First-principles data

| Formula | Symmetry | Case | Method | Remark | Result | experimental value |
|---|---|---|---|---|---|---|
| xenotime thulium orthophosphate | - | - | r2SCAN | - | lattice constant a 6.802 Å | a = 6.839, c = 5.986 Å (tetragonal) |
| BaAu2 | P6/mmm | on the lattice of BaCu2 | HSE06 | - | density of states within about 0.2 eV of the Fermi level 0.363 states/eV per atom; mean Fermi velocity 6.558 10⁵ m/s | - |
| MgGeS$_2$ | R$\bar{3}$m | - | PET-OMat-S (machine-learned potential) | - | elastic constant C44 49.13 GPa; Poisson's ratio (Hill average) 0.234; longitudinal speed of sound in a polycrystal 5.969 km/s; transverse speed of sound in a polycrystal 3.517 km/s; elastic Debye temperature 433.0 K | - |
| NaTiF$_4$ | Pbcn | at T = 300 K | r2SCAN+U | - | cubic forces at classical thermal displacements percent of harmonic 22; four phonon percent of heat carrying phonons scattering 13; tunnelling percent of conductivity 24 | - |
| HoNiC$_2$ | Amm2 | - | r2SCAN | - | elastic constant (C11) 232 GPa; elastic constant (C12) 69.5 GPa; elastic constant (C13) 83.6 GPa; elastic constant (C22) 415 GPa; elastic constant (C23) 171 GPa; elastic constant (C33) 353 GPa | - |
| BaAg4Sn | F-43m | - | r2SCAN | - | states at Fermi level with spin-orbit coupling 0.03 per eV per atom | - |
| orthorhombic barium metasilicate | - | - | r2SCAN | - | electron effective mass 0.44 electron masses | - |
| Cu$_2$CoSnS$_4$ (CCoTS) | I$\bar{4}$2m | - | r2SCAN | - | bulk modulus 78 GPa | - |
| amorphous Si50B25Na25 oxide | - | - | r2SCAN+rVV10 | a learned potential made the glass; the cells have voids; this method failed its lab check; its conductivities tend to be low | Allen-Feldman thermal conductivity (600 K) 0.812 W/(m K) | - |
| CdZn$_3$S$_4$ | R3m | - | r2SCAN | doubtful | lattice thermal conductivity along the c axis at 300 K 7.553 W/(m K) | - |
| VCoGe | Pnma | - | HSE06 | - | electron effective mass 1.30 electron masses | - |
| Yb2C3 | I-43d | - | r2SCAN | - | bulk modulus 96 GPa | - |
| V$_3$Fe | Pm$\bar{3}$n | (001) biaxial strain, ε = -1.5% | HSE06 | - | lowest optical phonon at the zone centre (negative if imaginary) 177.0 cm⁻¹ | - |
| C$_8$H$_{14}$CdO$_{12}$ | P$\bar{1}$ | - | r2SCAN with spin–orbit coupling | - | valence spin splitting 0.00 meV; valence spin splitting coefficient α 0.00 eV Å; conduction spin splitting 0.00 meV; conduction spin splitting coefficient α 0.00 eV Å | - |
| orthorhombic neodymium orthoborate | - | - | r2SCAN | - | isochoric specific heat at 298 K 0.406 J/(g K) | - |
| HfO$_3$ | Cmcm | (010) biaxial strain, ε = +1% | rev-vdW-DF2 | doubtful | hole mass (harmonic mean over directions) 3.220 m_e | - |